Calculated properties

Task: estimate the r2SCAN+U result for K₂CoF₄ [C2/m, #12].
Answer: K_0 53 GPa